First-principles data

[DFT (PBE)] ScNiSb [Pnma]: unit cell volume = 220.2 Å³, number of atoms in the cell = 12